Calculated properties

Formula; Space group; Method; Magnetic moment [μB/formula unit]
ZnGeO3; Pmma, no. 51; DFT-r2SCAN; 0.00
MgOs2Si2; I4/mmm, no. 139; DFT-r2SCAN; 0.00
ScTaGe; P4/nmm; DFT-r2SCAN; 0.57
PoTe2; P-3m1, no. 164; vdW-DF-cx; 0.00